Q: What does MACE-MPA-0 (machine-learned potential) give for ZnPb3S3Se (R3m)?
A: The conventional cell volume (hexagonal axes) is 619.4 Å³ and the number of atoms in the cell is 24.

Q: What does SevenNet-l3i5 (machine-learned potential) give for LiAg₃ (I4/mmm, No. 139)?
A: The conventional cell volume is 138.0 Å³, the number of formula units Z is 2 and the volume per atom is 17.25 Å³.

Q: What does DFT-HSE06 give for Ni₃CoO₄ (R3̄m, No. 166)?
A: The conventional cell volume (hexagonal axes, Z = 3) is 221.3 Å³ and the volume per atom is 9.220 Å³.

Q: What does MACE-MPA-0 (machine-learned potential) give for MnMoSi₂ (P2₁, No. 4)?
A: The conventional cell volume is 108.5 Å³ and the number of formula units Z is 2.

Task: estimate the DFT-PBEsol result for Mg₃Pd₂In (P4/mmm, No. 123).
Answer: conventional cell volume (Z = 1) 106.2 Å³

Task: estimate the DFT-PBEsol result for ordered CuS₀.₅Se₀.₂₅Te₀.₂₅ (P3m1, No. 156).
Answer: conventional cell volume 153.4 Å³ and number of atoms in the cell 8

Q: What does DFT-PBEsol give for Ru₂Ir₂Co (Immm, No. 71)?
A: The conventional cell volume (Z = 2) is 130.4 Å³.

Task: estimate the DFT-PBEsol result for Ti₈Ru₃Cu₅ (P4mm, No. 99).
Answer: conventional cell volume 224.7 Å³ and number of formula units Z 1

Task: estimate the RPBE result for SnSb₇ (R3̄, No. 148).
Answer: conventional cell volume (hexagonal axes, 24 atoms) 770.7 Å³

Task: estimate the MACE-MPA-0 (machine-learned potential) result for SnGeO₄ (P4̄2₁m, No. 113).
Answer: conventional cell volume 133.3 Å³ and number of formula units Z 2

Task: estimate the PET-OMat-S (machine-learned potential) result for MoVAl (I4mm, No. 107).
Answer: conventional cell volume (6 atoms) 89.70 Å³ and volume per atom 14.95 Å³

Task: estimate the DFT-PBEsol result for MoTi₅ZrN₇ (R3m, No. 160).
Answer: conventional cell volume (hexagonal axes) 407.9 Å³, number of formula units Z 3 and volume per atom 9.713 Å³